Task: estimate the r²SCAN+rVV10 result for U2O2IBr (No. 99).
Answer: volume of the conventional unit cell 136.1 Å³ and number of atoms in the cell 6

Q: What does SevenNet-0 (machine-learned potential) give for Ba3Cu6SiGe2 (No. 12)?
A: The volume of the conventional unit cell is 530.9 Å³ and the number of atoms in the cell is 24.

Q: What does DFT (PBEsol) give for In4N2PAs (No. 8)?
A: The volume of the conventional unit cell is 330.9 Å³, the number of atoms in the cell is 16 and the volume per atom is 20.68 Å³.

Q: What does DFT (PBEsol) give for NiAs-type NiBi?
A: The volume of the conventional unit cell is 75.44 Å³ and the number of formula units Z is 2.

Task: estimate the r2SCAN meta-GGA result for W9C (No. 38).
Answer: volume of the conventional unit cell 297.6 Å³ and number of atoms in the cell 20

Task: estimate the DFT (PBEsol) result for HfZn8 (No. 139).
Answer: volume of the conventional unit cell 265.1 Å³, number of formula units Z 2 and volume per atom 14.73 Å³

Task: estimate the r²SCAN+rVV10 result for WMo2O7 (No. 173).
Answer: volume of the conventional unit cell 667.8 Å³ and number of formula units Z 6

Q: What does HSE06 hybrid DFT give for ScMgAl (No. 74)?
A: The volume of the conventional unit cell is 244.6 Å³ and the number of atoms in the cell is 12.

Task: estimate the DFT (PBEsol) result for Hg8N4ICl3 (No. 164).
Answer: volume of the conventional unit cell 424.4 Å³, number of formula units Z 1 and volume per atom 26.53 Å³

Task: estimate the revPBE+D3 result for V2CAs MAX phase.
Answer: volume of the conventional unit cell 90.08 Å³ and number of atoms in the cell 8

Q: What does LDA+U+SOC give for half-Heusler TiCoSb?
A: The volume of the conventional unit cell (Z = 4) is 188.7 Å³.

Q: What does DFT (PBE) give for Hg2AsF (No. 160)?
A: The volume of the conventional unit cell (hexagonal axes, 12 atoms) is 321.8 Å³ and the volume per atom is 26.82 Å³.

Q: What does r2SCAN meta-GGA give for Hg5SSe4 (No. 119)?
A: The volume of the conventional unit cell is 576.7 Å³ and the number of atoms in the cell is 20.

Q: What does Stillinger-Weber (force field) give for Hg8SeTe7 (No. 156)?
A: The volume of the conventional unit cell is 527.4 Å³, the number of formula units Z is 1 and the volume per atom is 32.97 Å³.

Task: estimate the DFT (PBE) result for TiMn2As (No. 141).
Answer: volume of the conventional unit cell (32 atoms) 424.3 Å³

Task: estimate the DFT (PBEsol) result for rock-salt CrN (Fm-3m) (remark: not the ground state).
Answer: volume of the conventional unit cell (8 atoms) 66.65 Å³

Q: What does DFT (PBE) give for BiBr3 (No. 198)?
A: The volume of the conventional unit cell (16 atoms) is 644.8 Å³.

Task: estimate the r2SCAN meta-GGA result for scheelite-type BaWO4 (No. 88).
Answer: volume of the conventional unit cell (Z = 4) 404.7 Å³

Q: What does HSE06 hybrid DFT give for Zr3C2 (P-3m1)?
A: The volume of the conventional unit cell (Z = 1) is 77.72 Å³.

Q: What does r2SCAN meta-GGA give for Sr3FeN3 (No. 63)?
A: The volume of the conventional unit cell (Z = 4) is 503.2 Å³.

Q: What does DFT-LDA give for In2GaN3 (No. 164)?
A: The volume of the conventional unit cell is 66.98 Å³ and the number of atoms in the cell is 6.

Q: What does r2SCAN meta-GGA give for CrCoRuGa (No. 216)?
A: The volume of the conventional unit cell is 201.0 Å³, the number of formula units Z is 4 and the volume per atom is 12.56 Å³.

Task: estimate the r2SCAN meta-GGA result for LaFe2AsN (Cmcm).
Answer: volume of the conventional unit cell (20 atoms) 309.2 Å³

Q: What does r2SCAN meta-GGA give for LiInGeO4 (No. 62)?
A: The volume of the conventional unit cell (Z = 4) is 326.8 Å³ and the volume per atom is 11.67 Å³.